Ni2FeMgC (space group P4/mmm) was studied in GGA-PBEsol, where its DOS within ~0.2 eV of EF equals 0.509 states/eV per atom, its DOS spin polarization near EF equals -15.09 %, its Hill shear modulus equals 102.5 GPa, its VRH-averaged elastic modulus E equals 262.0 GPa, its C11 equals 378.2 GPa and its C12 equals 102.4 GPa.

Within r2SCAN with spin–orbit coupling, holes in Zn6Nd2Ge3 (space group P-62m) (remark: The undoped crystal's own electrons and holes change the coefficient by 10 μV/K or more up to 10²⁰ per cm³ at 300 K, up to 10²¹ at 600 K and up to 10²¹ at 900 K, and the second set's often at heavier doping and lower temperature too. Those values, of which some even have their sign reversed, hang on the overlap, and on giving electrons and holes the same relaxation time. r2SCAN can close a real gap) is found to have a Seebeck coefficient at 600 K and a carrier concentration of 1e+18 cm⁻³ of -16 μV/K, a Seebeck coefficient at 600 K and a carrier concentration of 1e+19 cm⁻³ of -16 μV/K, a Seebeck coefficient at 600 K and a carrier concentration of 1e+20 cm⁻³ of -12 μV/K and a Seebeck coefficient at 600 K and a carrier concentration of 1e+21 cm⁻³ of 35 μV/K.

TcMn2Si (space group I4/mmm) was studied in r²SCAN, where its modulus of rigidity (G) equals 53 GPa and its Young modulus equals 144 GPa.

cadmium hafnate (space group R-3) was studied in SevenNet-l3i5 (machine-learned potential), where its cell volume per atom equals 13.6 Å^3/atom.

Within r²SCAN, Ca3Al2(SO4)(OH)2F8·2H2O (space group C2/c) is found to have an electron DOS effective mass of 0.56 m0, an effective density of states for electrons at room temperature of 1.1e+19 cm⁻³, an energy difference between the first and second conduction bands of 1.24 eV, a valence band DOS mass of 24 m0, a valence-band effective DOS at room temperature of 2.9e+21 cm⁻³ and a splitting of the top two valence bands of 0.00 eV.

a film of cubic spinel ZnAl2S4 (110) on cubic SrTiO3 (110) was studied in r2SCAN+rVV10, where its interface separation energy equals 0.901 J m⁻², its shortest film–substrate distance equals 1.73 Å and its dipole-induced potential shift at the interface equals 0.418 eV.

GaAuI4 (space group I-4) was studied in optB86b-vdW, where its ρ_calc equals 5.75 g/cm^3 and its energy above the lowest-energy combination of other phases equals 26 meV/atom.

CdSn3O4 (space group Amm2) was studied in vdW-DF3-opt2, where its cell volume per atom equals 17.4 Å^3/atom.

TlReO4 (space group I41/a) was studied in r2SCAN+rVV10, where its formation energy from the elements equals -1.66 eV atom⁻¹.

Cd2TlCs2Cl7 (space group I4/mmm) was studied in r2SCAN+rVV10, where its electron DOS effective mass equals 0.58 m0, its effective density of states for electrons at room temperature equals 1.1e+19 cm⁻³, its energy difference between the first and second conduction bands equals 1.12 eV, its hole effective mass mp* equals 2.0 m0, its valence band DOS mass equals 10 m0 and its valence-band effective DOS at room temperature equals 8.2e+20 cm⁻³.

ScRu5Ga4 (space group P4/mmm) was studied in r²SCAN, where its bulk modulus K equals 202 GPa.

MoTiC2 (space group R3m) was studied in r²SCAN, where its avg. on-site spring constant k of Ti equals 300 N/m, its avg. on-site spring constant k of Mo equals 454 N/m and its avg. on-site spring constant k of C equals 274 N/m.

MgFeSi2O6 (space group C2/c) was studied in r2SCAN+U, where its bandgap pressure coefficient αP equals -7.5 meV/GPa, its computed band gap volume deformation potential equals 0.90 eV, its computed slope of the minimum direct gap vs. ln(V/V0) equals 0.86 eV, its logarithmic derivative of the magnetic moment with respect to volume equals 0.01 and its incompressibility K equals 120 GPa.

amorphous Al51Hf26Y23 oxide was studied in r²SCAN (remark: a learned potential made the glass), where its static relative permittivity equals 13.798.

Y2TiPd3Ga4 (space group P-4m2) was studied in r²SCAN, where its average volume of yttrium atoms by Bader partitioning equals 16.2 Å^3, its average volume of titanium atoms by Bader partitioning equals 12.2 Å^3, its average volume of palladium atoms by Bader partitioning equals 23.1 Å^3 and its average volume of gallium atoms by Bader partitioning equals 18.0 Å^3.

Within r2SCAN+rVV10, SnZn2CuSe4 (space group I-42m) is found to have an unscreened Drude plasma energy of 2.10 eV, a smallest eigenvalue of the unscreened plasma frequency tensor of 1.09 eV, an energy of the lowest plasmon mode of 0.72 eV, an interband threshold energy Eib of 0.87 eV, a transparency window width above the plasmon energy of 0.14 eV and an opaque-surface solar absorptance α_sol of 73 %.